DFT results

Crystal; Space group; Method; Result
rubidium potassium iron fluoride RbKFe2F6; P4/mmm, #123; PBE+U; "unit cell volume 149.4 Å³; number of formula units Z 1; volume per atom 14.94 Å³"
intermetallic Y2Cu3Ga2; C2/m, #12; DFT-LDA; unit cell volume (14 atoms) 234.1 Å³
delafossite AgLuO2; R-3m; HSE06 hybrid DFT; unit cell volume (hexagonal axes, 12 atoms) 189.8 Å³
cubic O3PbTi; Pm-3m, #221; DFT-LDA; "unit cell volume 58.61 Å³; number of atoms in the cell 5"
zirconium selenide ZrSe2; I-42d, #122; DFT-LDA; "cell volume (12 atoms) 352.6 Å³; volume per atom 29.39 Å³"
manganese iridium cobalt germanide MnIrCoGe; F-43m, #216; r2SCAN-L; "unit cell volume (16 atoms) 210.4 Å³; volume per atom 13.15 Å³"
intermetallic HfMn6Sn6; P6/mmm, #191; DFT (PBEsol); "cell volume V (Z = 1) 215.6 Å³; volume per atom 16.59 Å³"
mercury bismuth oxide HgBiO2; P6_3/mmc, #194; BLYP; unit cell volume (Z = 2) 163.7 Å³